Calculated properties

* cubic PtSnSe (space group P213), gap: HSE06, wavelength: 589, thickness: 500: r²SCAN+rVV10 calculated Kane energy of the transition across the least direct gap 0.39 eV
* hexagonal CaY3 (space group P-6m2): HSE06 density of states within about 0.2 eV of the Fermi level 1.132 states/eV per atom, mean Fermi velocity 1.676 10⁵ m/s
* Mg6SeS5 (space group C2/m): r²SCAN shifted to the HSE06 gap onset of direct absorption at 1 per μm 4.65 eV, calculated onset above band gap 1.12 eV, onset of direct absorption at 10 per μm 5.36 eV, direct absorption at 589 nm 0.00 per μm, efficiency of an ideal solar cell 0.5 μm thick by direct absorption 0.0 %
* perovskite EuNiO3 (space group Pnma): r²SCAN+U electrons per atom (filled shells, O 2p) 4.9, band centre from the Fermi level (filled shells, O 2p) -3.04 eV
* infinite-layer BaCuO2: MACE-MPA-0 (machine-learned potential) volume 15.6 Å³ per atom
* orthorhombic SiSe2 (space group Ibam): LDA hole mass (harmonic mean over directions) 1.481 m_e
* orthorhombic NaGe3P3 (space group Pmc21): r²SCAN shifted to the HSE06 gap refractive index at 589 nm (along a) 3.49, refractive index at 589 nm (along b) 3.33, refractive index at 589 nm (along c) 3.49
* monoclinic Ni(H2PO4)2·2H2O (space group P21/c): r²SCAN+U+rVV10 nearest neighbours (H–O) 0.99 Å, nearest neighbours (P–O) 1.51 Å, nearest neighbours (Ni–O) 2.06 Å